Simulation summary

We ran r²SCAN on wurtzite GaP and found that its powder d$_{eff}$ is 23.9 pm/V, its maximum SHG coefficient d for parallel pump and harmonic polarizations is 56.1 pm/V and its Miller's ratio is 0.044 pm/V.
When ZnMgO$_{2}$ (#156) is calculated with r²SCAN, the powder d$_{eff}$ is 2.06 pm/V, the maximum SHG coefficient d for parallel pump and harmonic polarizations is 2.86 pm/V and the Miller's ratio is 0.107 pm/V.
When Al$_{3}$YN$_{4}$ (#8) is calculated with r²SCAN, the powder d$_{eff}$ is 7.64 pm/V, the maximum SHG coefficient d for parallel pump and harmonic polarizations is 13.3 pm/V and the Miller's ratio is 0.118 pm/V.
When Ag3NbTe4 (P-43m) is calculated with r²SCAN, the powder d$_{eff}$ is 9.20 pm/V, the maximum SHG coefficient d for parallel pump and harmonic polarizations is 12.6 pm/V, the refractive index is 2.686 and the Miller's ratio is 0.038 pm/V.